DFT results

| Formula | Space group | System | Functional | Result |
|---|---|---|---|---|
| PtYAs (0001) surface | P6$_{3}$/mmc, no. 194 | half a plane of Y termination above Pt | r2SCAN | work function φ 2.18 eV |
| C17H18O5 | C2 | - | r2SCAN+rVV10 shifted to the HSE06 gap | photon energy at which the direct absorption coefficient reaches 1 μm⁻¹ 3.70 eV; theoretical onset–gap separation (E$_{onset}$ − E$_{gap}$) 0.01 eV; photon energy at which the direct absorption coefficient reaches 10 μm⁻¹ 3.70 eV; direct-transition absorption coefficient α(589 nm) 0.00 per μm; maximum theoretical PV efficiency for a 0.5-micrometer-thick absorber (direct absorption only) 0.5 % |
| ZnBa$_{2}$ | I4/mmm, no. 139 | - | PBEsol | volumetric mass density 4.69 g/cm^3; E$_{compound}$ − E$_{competing}$ phases -12 meV per atom; DOS at the Fermi level 1.13 per eV per atom |
| MoLuO$_{4}$ | C2/c, no. 15 | for T = 600 K | r2SCAN+U | wavenumber below which modes carry 50% of the heat in a polycrystal with 100 nm grains 79 1/cm; wavenumber below which modes carry 90% of the heat in a polycrystal with 100 nm grains 441 1/cm |